Calculated properties

cubic Si₃N₄, Nb_{Si} (6-fold site), Nb doping level: 4.17% / HSE (remark: doubtful) / calculated width of the largest electronic gap close to EF: 2.154 eV [measured: undoped Si3N4 (c (cubic), Fd-3m): band gap 4.8 eV]
silver beryllium tin selenide Ag₂BeSnSe₄ (I-4), Al_{Sn}, at the chemical potential limit most favorable to the defect / r²SCAN+rVV10 with HSE06 band edges / energy of formation for net charge 0 with the electron chemical potential at the VBM: 0.84 eV / energy of formation for net charge -1 with the electron chemical potential at the VBM: 0.90 eV
ordered In₁.₅Al₀.₅Se₃ (R3), ε_biax = -0.75% in the (0001) plane / r²SCAN / frequency of the lowest Γ-point optical mode (negative values denote imaginary frequencies): 53.24 cm^-1
SnBaTeO₆ (P-31c) / r²SCAN / mean Bader effective charge QB of Ba: 1.72 e / mean Bader effective charge QB of Sn: 2.56 e / mean Bader effective charge QB of Te: 3.40 e / mean Bader effective charge QB of O: -1.28 e
Hf₀.₄₈Al₀.₄La₀.₁₂Ox glass / r²SCAN+rVV10 (remark: a learned potential made the glass) / density ρ: 6.893 g/cm^3 / elastic modulus (E): 136.550 GPa / average coordination number of the cations: 5.676 / average nearest-neighbor bond length: 2.068 Å / formation energy per atom (E_form): -3.552 eV per atom
titanium boride Ti₃B₄ (Immm), T = 600 K / r²SCAN (remark: metallic, and in good metals electrons carry most of the heat; by r2SCAN, their part is 56 W/(m K) at 300 K; the lattice part leaves out scattering by electrons, so may be too high) / phononic part of the thermal conductivity: 38 W/m·K / isotopically pure κph: 40 W/m·K / phonon thermal conductivity κph in grains of size 100 nm: 18 W/m·K / lattice thermal diffusivity: 10 mm²/s / heat capacity at constant volume (Cv): 3.79 MJ/(m³ K) / heat-capacity-weighted relative anharmonic linewidth (% of phonon frequency): 0.93
ordered Ge₀.₇₅Si₀.₂₅O₂ (P3₂21), neutral V_{O}, Wyckoff position 6c at (0.15, 0.45, 0.43), O-rich limit / r²SCAN / formation energy E_f: 3.33 eV
intermetallic VRh₆Pt₅ (Cmmm) / r²SCAN / vanadium electric field gradient (Vzz): -0.52 ×10²¹ V/m² / V-site field-gradient asymmetry parameter: 0.65 / absolute value of the nuclear quadrupole coupling constant of vanadium: 0.658 MHz / highest nuclear quadrupole resonance frequency of vanadium: 0.135 MHz
Sc2HfCo (Cmcm) / r²SCAN / average Bader volume per Sc atom: 13.1 Å³ / average Bader volume per Hf atom: 27.5 Å³ / average Bader volume per Co atom: 25.7 Å³
GeSiC (P3m1), pressurized to 1.5 GPa / GGA-PBEsol / volume: 13.7 Å³/atom
intermetallic Mg₃ZrRh₄ (R-3m) / r²SCAN / density ρ: 7.726 g/cm^3 / mean nearest-neighbour distance: 2.678 Å / a-axis lattice constant: 4.451 Å / c-axis length: 21.64 Å / average Zr-site bond length (8 nearest neighbors): 2.712 Å
tetragonal Pt₂Si(100)/monoclinic Lu₂SiO₅(11-1) stack / r²SCAN+rVV10 (remark: this method failed a lab check: work of separation) / work of separation (WoS): 1.14 J/m²
sodium scandium bromide Na₃ScBr₆ (P-31c), (0001) slab, slab thickness = 12.9 Å / OFR2 / surface IP: 7.56 eV
ordered CoAlSn₀.₅Si₀.₅ (Imma) / GGA-PBEsol / DOS within ~0.4 eV of EF: 0.450 states/eV per atom / spin polarization ratio near the Fermi energy: 9.74 % / isotropic shear modulus μ (Hill approximation): 67.51 GPa / Young's modulus E in the Hill approximation: 171.9 GPa / largest local magnetic moment (spin contribution): 0.488 μ_B / VRH Poisson's ratio: 0.273
ordered Sn₀.₅Si₀.₅Ge₂N₄ (Pm) / GGA-PBEsol / low-frequency dielectric constant: 11.7
Sc5NiAu4 (P4/mmm) / r²SCAN / shear modulus μ: 40.7 GPa / elastic modulus (E): 109 GPa / Poisson's ratio (μ): 0.34 / density ρ: 9.55 g/cm^3 / K: 116 GPa / universal elastic anisotropy index: 0.24
InAlP2 (I-42d) / r²SCAN / one-dimensional rms displacement of In atoms at 0 K: 0.040 Å / one-dimensional rms displacement of Al atoms at 0 K: 0.051 Å / one-dimensional rms displacement of P atoms at 0 K: 0.048 Å
HgCr2O4 (I41/amd), -2% biaxial strain in the (100) plane / GGA-PBEsol / magnetization M: 0.00 μB per atom
RbGaZrBr6 (P-31c) / r²SCAN+rVV10 / absolute value of the nuclear quadrupole coupling constant of gallium: 2.89 MHz / highest nuclear quadrupole resonance frequency of gallium: 1.44 MHz / zirconium electric field gradient (Vzz): -0.27 ×10²¹ V/m² / Zr-site field-gradient asymmetry parameter: 0.00 / absolute value of the nuclear quadrupole coupling constant of zirconium: 1.16 MHz / highest nuclear quadrupole resonance frequency of zirconium: 0.348 MHz
Pt2AuIn3Sn3 (P3m1) / r²SCAN+rVV10, from the optical spectrum / free-carrier plasma frequency ωp: 6.02 eV
intermetallic HfAu₂ (I4/mmm) / r²SCAN+D4 / E_f: -0.59 eV per atom
scandium cobalt silicide Sc₃CoSi₂ (Pnma) / r²SCAN / unscreened plasma frequency: 1.38 eV / root-mean-square Fermi velocity: 1.65 ×10⁵ m/s / bulk resistivity × electron mean free path: 45.4 ×10⁻¹⁶ Ω m² / ωp,min: 1.15 eV / ωp,max: 1.60 eV / product of resistivity and electron mean free path along the most favourable axis: 34.3 ×10⁻¹⁶ Ω m²
InRu2P (Cmcm) / OFR2 (remark: doubtful: it includes the strain energy of another functional's geometry) / E_f: -0.32 eV per atom
cobalt gold antimonide Co₃AuSb₁₂ (R-3) / r²SCAN+rVV10 / average Bader volume per Co atom: 13.8 Å³ / average Bader volume per Au atom: 23.7 Å³ / average Bader volume per Sb atom: 26.8 Å³
sodium gold telluride NaAuTe (P6₃/mmc) / r²SCAN+rVV10 / sodium electric field gradient (Vzz): 0.14 ×10²¹ V/m² / Na-site field-gradient asymmetry parameter: 0.00 / absolute value of the nuclear quadrupole coupling constant of sodium: 0.357 MHz / highest nuclear quadrupole resonance frequency of sodium: 0.178 MHz / tellurium electric field gradient (Vzz): -41.4 ×10²¹ V/m² / Te-site field-gradient asymmetry parameter: 0.00
Na4EuGe2S6 (C2) / HSE / calculated smallest direct gap: 2.56 eV
löllingite (FeAs₂), Ge_{As}, at the chemical potential limit most favorable to the defect / r²SCAN with HSE06 band edges / energy of formation for net charge -1 with the electron chemical potential at the VBM: 1.32 eV
CdGeAsP (I212121), at 600 K / r²SCAN / lattice contribution to the thermal conductivity parallel to a: 3.7 W/m·K / lattice thermal conductivity along the b axis: 3.8 W/m·K / κL,c: 3.5 W/m·K
ZnMn2GeO6 (R3) / r²SCAN+U and HSE06 / elastic constant C11: 339 GPa / elastic constant C12: 152 GPa / elastic constant C13: 104 GPa / elastic constant C33: 248 GPa / elastic constant C44: 44.8 GPa / elastic constant C14: 16.6 GPa
cubic CoSi(100)/hexagonal CdS(11-20) / r²SCAN+rVV10 with HSE06 band edges (remark: this method failed a lab check: a barrier's change between two metals on one substrate) / Ec − EF at the interface: 0.299 eV / EF − Ev at the interface: 1.89 eV
ZnSbI (Cmcm) / HSE06+D3(BJ) / frequency of the lowest Γ-point optical mode (negative values denote imaginary frequencies): 23.50 cm^-1
amorphous Ge36Te39S25 / r²SCAN with HSE06's shift (remark: a learned potential made the glass; this method failed a lab check: Tauc gap, between like materials) / calculated band gap energy by the Tauc method: 0.716 eV